Computed values

1. monoclinic WAgF8 (space group P2_1): r²SCAN+U magnetic moment 0.00 Bohr magnetons per atom